First-principles data

DFT-r2SCAN gives TbRhIn5 (P4/mmm) a formation energy relative to the convex hull of 0.0 meV/atom, a DOS at the Fermi level of 0.29 per eV per atom, a bare electronic specific heat coefficient γ of 4.76 mJ/(mol K²) and a ρ_calc of 8.71 g cm⁻³.

DFT-r2SCAN predicts that EuMnCoGe2 (I-4m2) has a formation energy relative to the convex hull of 28 meV/atom, an E_coh per atom of 4.06 eV per atom, a DOS at the Fermi level of 0.55 per eV per atom, a bare electronic specific heat coefficient γ of 6.50 mJ/(mol K²) and a ρ_calc of 7.59 g cm⁻³.

DFT-r2SCAN predicts that SrCa3Zn4 (P4/mmm) has a formation energy relative to the convex hull of 43 meV/atom, an E_coh per atom of 1.94 eV per atom, a DOS at the Fermi level of 0.64 per eV per atom, a bare electronic specific heat coefficient γ of 12.00 mJ/(mol K²) and a ρ_calc of 3.80 g cm⁻³.

DFT-r2SCAN gives SrRhGa6 (P4/mmm) a formation energy relative to the convex hull of 18 meV/atom, an E_coh per atom of 3.53 eV per atom, a DOS at the Fermi level of 0.33 per eV per atom, a bare electronic specific heat coefficient γ of 6.16 mJ/(mol K²) and a ρ_calc of 6.62 g cm⁻³.

DFT-r2SCAN predicts that AgCuCr4Se8 (F-43m) has a formation energy relative to the convex hull of 8 meV/atom, an E_coh per atom of 3.60 eV per atom, a DOS at the Fermi level of 0.37 per eV per atom, a bare electronic specific heat coefficient γ of 12.2 mJ/(mol K²) and a ρ_calc of 5.76 g cm⁻³.

DFT-r2SCAN predicts that Pd5Au (Cmmm) has a formation energy relative to the convex hull of 5 meV/atom, an E_coh per atom of 4.02 eV per atom, a DOS at the Fermi level of 1.37 per eV per atom, a bare electronic specific heat coefficient γ of 19.38 mJ/(mol K²), a ρ_calc of 13.13 g cm⁻³ and a ΔE_f with SOC of -0.039 eV per atom.

DFT-r2SCAN gives CoSn4 (P4/mmm) a formation energy relative to the convex hull of 90 meV/atom, an E_coh per atom of 3.46 eV per atom, a DOS at the Fermi level of 0.40 per eV per atom, a bare electronic specific heat coefficient γ of 4.75 mJ/(mol K²), a ρ_calc of 7.64 g cm⁻³ and a ΔE_f with SOC of 0.092 eV per atom.

DFT-r2SCAN predicts that Co4InSe8 (F-43m) has a formation energy relative to the convex hull of 53 meV/atom, an E_coh per atom of 3.55 eV per atom, a DOS at the Fermi level of 0.74 per eV per atom, a bare electronic specific heat coefficient γ of 22.8 mJ/(mol K²) and a ρ_calc of 6.09 g cm⁻³.

DFT-r2SCAN predicts that MgNi6Sn (P-6m2) has a formation energy relative to the convex hull of 47 meV/atom, an E_coh per atom of 4.19 eV per atom, a DOS at the Fermi level of 0.70 per eV per atom, a bare electronic specific heat coefficient γ of 13.28 mJ/(mol K²), a ρ_calc of 8.40 g cm⁻³ and a ΔE_f with SOC of -0.082 eV per atom.

DFT-r2SCAN predicts that CaPt2Al2 (I4/mmm) has a formation energy relative to the convex hull of 0.0 meV/atom, an E_coh per atom of 5.23 eV per atom, a DOS at the Fermi level of 0.39 per eV per atom, a bare electronic specific heat coefficient γ of 4.60 mJ/(mol K²), a ρ_calc of 8.59 g cm⁻³ and a ΔE_f with SOC of -1.089 eV per atom.

DFT-r2SCAN gives Hf2FeAl3 (R-3m) a formation energy relative to the convex hull of 7 meV/atom, an E_coh per atom of 5.15 eV per atom, a DOS at the Fermi level of 0.65 per eV per atom, a bare electronic specific heat coefficient γ of 9.18 mJ/(mol K²), a ρ_calc of 8.30 g cm⁻³ and a ΔE_f with SOC of -0.461 eV per atom.

DFT-r2SCAN gives Ni8RuSe8 (Fm-3m) a formation energy relative to the convex hull of 0.0 meV/atom, an E_coh per atom of 4.10 eV per atom, a DOS at the Fermi level of 0.87 per eV per atom, a bare electronic specific heat coefficient γ of 34.8 mJ/(mol K²) and a ρ_calc of 7.01 g cm⁻³.

DFT-r2SCAN predicts that BaNiScS3 (Cmcm) has a formation energy relative to the convex hull of 25 meV/atom, an E_coh per atom of 5.10 eV per atom, a DOS at the Fermi level of 0.22 per eV per atom, a bare electronic specific heat coefficient γ of 3.18 mJ/(mol K²) and a ρ_calc of 4.42 g cm⁻³.

r2SCAN+rVV10 gives TlLa4Cl5 (C2/m) a formation energy relative to the convex hull of 98 meV/atom, an E_coh per atom of 4.55 eV per atom, a DOS at the Fermi level of 0.13 per eV per atom, a bare electronic specific heat coefficient γ of 3.0 mJ/(mol K²), a ρ_calc of 5.09 g cm⁻³ and a ΔE_f with SOC of -1.983 eV per atom.

DFT-r2SCAN predicts that LaRhCuSi2 (I-4m2) has a formation energy relative to the convex hull of 76 meV/atom, an E_coh per atom of 5.32 eV per atom, a DOS at the Fermi level of 0.65 per eV per atom, a bare electronic specific heat coefficient γ of 7.65 mJ/(mol K²) and a ρ_calc of 6.91 g cm⁻³.

DFT-r2SCAN predicts that DyNiZn (P-62m) has a formation energy relative to the convex hull of 1 meV/atom, a DOS at the Fermi level of 0.70 per eV per atom, a bare electronic specific heat coefficient γ of 4.98 mJ/(mol K²) and a ρ_calc of 9.14 g cm⁻³.